| Compound | Symmetry | Method | Remark | Result |
|---|---|---|---|---|
| triclinic Sc3B2N4 | P-1 | r2SCAN | - | net magnetic moment 0.00 μB/formula unit |
| monoclinic Ti9GeO20 | C2/m | r2SCAN | - | total magnetic moment per formula unit 0.00 μB |
| monoclinic MnAlZrO5 | Cc | r²SCAN+U | the magnetic order is undecided | net magnetic moment per formula unit 0.75 μB |
| BiI2F | P-3m1 | r²SCAN+rVV10 | - | magnetic moment 0.00 μB per formula unit |
| trigonal Cu2FeSSe2 | P3m1 | r2SCAN | another spin order may be lower | total spin moment 2.65 μB per formula unit |
| monoclinic Sr2HfIrO6 | C2/m | r2SCAN | - | net moment 1.0 μB per formula unit |
| orthorhombic LiBe2InTe4 | Pmn2_1 | HSE06 | - | magnetic moment 0.00 μB/formula unit |
| monoclinic CsPaSe2Cl | P2_1/m | r²SCAN+rVV10 | - | total magnetic moment 0.00 μB/formula unit |